Calculated properties

SrTiP2O8 [#15] by r2SCAN meta-GGA → vibrational free energy (50 K) 89 meV/atom, vibrational free energy (100 K) 88 meV/atom, vibrational free energy (200 K) 80 meV/atom, vibrational free energy (298 K) 66 meV/atom, vibrational free energy (600 K) -9 meV/atom, vibrational free energy (1000 K) -161 meV/atom
ordered Sr0.5Ca0.5WO4 [#82] by LC-ωPBE → computed band gap 11.6 eV
Ta3LaO9 [#62], mobile holes (h⁺) by r²SCAN+SOC → Seebeck coefficient at 900 K (doping 1e+18 per cm³) 768 μV/K, Seebeck coefficient at 900 K (doping 1e+19 per cm³) 570 μV/K, Seebeck coefficient at 900 K (doping 1e+20 per cm³) 372 μV/K, Seebeck coefficient at 900 K (doping 1e+21 per cm³) 182 μV/K
SiS2-type BeI2 by r²SCAN+rVV10 → bulk modulus 10 GPa
Na2HgMnCl6 [P21/c] by r²SCAN+U → electrons per atom (filled shells, Hg 5d) 10, band centre from the valence band top (filled shells, Hg 5d) -5.79 eV, electrons per atom (filled shells, Mn 3d) 5.2, band centre from the valence band top (filled shells, Mn 3d) -2.93 eV, electrons per atom (filled shells, Cl 3p) 5.7, band centre from the valence band top (filled shells, Cl 3p) -2.21 eV
a-Sn0.76Mg0.18Ga0.06Ox by r²SCAN+rVV10 (remark: a learned potential made the glass) → Cahill-Pohl minimum thermal conductivity at 300 K 1.0 W/(m K), Cahill-Pohl minimum thermal conductivity at high temperature 1.2 W/(m K), longitudinal speed of sound 5.48 km/s, transverse speed of sound 2.90 km/s
Fr2O2 [#71] by r²SCAN+SOC → r2SCAN gap with the coupling 1.66 eV
AlPtSr [#198] by r2SCAN meta-GGA → unscreened plasma energy of free electrons 3.77 eV, lowest plasmon 11.12 eV, sunlight absorbed by an opaque piece 46 %, daylight through a 10 nm film 34 %, mean interband ε2 from 800 to 2500 nm 23
ZnAuPdSc [#216] by r2SCAN meta-GGA → bulk modulus 129 GPa
CoCu2YSr2O7 [#69] by r²SCAN+U → mean Bader charge (Sr) 1.61 e, mean Bader charge (Y) 2.24 e, mean Bader charge (Cu) 1.10 e, mean Bader charge (Co) 1.54 e, mean Bader charge (O) -1.32 e
Rh3BaB2 [#191], -1% biaxial strain in the (0001) plane by mBEEF → density of states within about 0.2 eV of the Fermi level 0.295 states/eV per atom, energy relative to the unstrained cell 3.752 meV/atom, mean in-plane stress, positive in tension -4.189 GPa
CoAg4 [#72] by PET-OMat-S (machine-learned potential) (remark: without LO-TO splitting) → highest zone-center phonon frequency 224 cm⁻¹
Pb2GeO6 [#150] by r2SCAN meta-GGA → net magnetic moment 0.0 μB per atom
Ti3CaO7 [#62] by r2SCAN meta-GGA → field gradient Vzz (Ca) -3.38 ×10²¹ V/m², field gradient's asymmetry (Ca) 0.44, quadrupole coupling size (Ca) 3.34 MHz, highest NQR line (Ca) 0.701 MHz
Zn3Ba2Sb2O2 [#139] by r2SCAN meta-GGA → mean Bader basin volume (Ba) 24.5 Å³, mean Bader basin volume (Zn) 15.0 Å³, mean Bader basin volume (Sb) 35.2 Å³, mean Bader basin volume (O) 14.3 Å³
Ba2LaRh [P4/nmm] by r2SCAN meta-GGA → formation energy -0.4 eV per atom
Eu2SF2 [#164] by r2SCAN meta-GGA → energy above hull 19 meV/atom, cohesive energy 5.23 eV/atom, density 6.22 g/cm³
Ir5RhCr2 [#38] by r2SCAN meta-GGA → states at the Fermi level per eV per atom of its element (Cr 3d) 0.97, states at the Fermi level per eV per atom of its element (Rh 4d) 0.66, states at the Fermi level per eV per atom of its element (Ir 5d) 0.59
N2H9InP2O8 [#43], mobile holes (h⁺) by r²SCAN+SOC (remark: The holes are so heavy that they may hop rather than move in bands, which the calculation assumes) → Seebeck coefficient at 900 K (doping 1e+18 per cm³) 838 μV/K, Seebeck coefficient at 900 K (doping 1e+19 per cm³) 640 μV/K, Seebeck coefficient at 900 K (doping 1e+20 per cm³) 441 μV/K, Seebeck coefficient at 900 K (doping 1e+21 per cm³) 241 μV/K
HfRh4Zn3 [P4/mmm], (101) surface, ending in 2 Zn over 2 Rh by r2SCAN meta-GGA → work function 4.5 eV
Co4CaAs12 [#204] by r2SCAN meta-GGA → bulk modulus 116 GPa
MoW2Ta [#225], (110) surface, 4.5 Å film by SOGGA → work function 4.6 eV
NaCaBr2Cl [Cmcm] by r²SCAN+rVV10 shifted to the HSE06 gap → refractive index at 589 nm (along a) 1.80, refractive index at 589 nm (along b) 1.79, refractive index at 589 nm (along c) 1.76
trigonal Mg3Sb2, temperature: 900, bands: hse06, carriers: holes, doping: 19 by strained cells' levels (r²SCAN, without spin-orbit coupling) → holes' deformation potential 3.8 eV